- AgPd3Te6 in R3: r²SCAN+rVV10 formation energy -0.21 eV per atom
- Ba₄Pd₃ in I4̄3d, no. 220: r²SCAN formation energy -0.51 eV per atom
- HfTaB₄ in P6/mmm, no. 191: r²SCAN formation energy -0.88 eV per atom
- Si5CSn4 in R3m: LAK (remark: doubtful: it includes the strain energy of another functional's geometry) formation energy 0.43 eV per atom
- BaSrMgSb₂ in Cmc2₁, no. 36: GGA-PBEsol formation energy -0.98 eV per atom
- LiCaIrH6 in F-43m: r²SCAN formation energy -0.65 eV per atom
- CrPd₄ in I4/m, no. 87: MACE-MPA-0 (machine-learned potential) (remark: not the ground state) formation energy -0.05 eV per atom
- LiPt in P6̄m2, no. 187: r²SCAN formation energy -0.64 eV per atom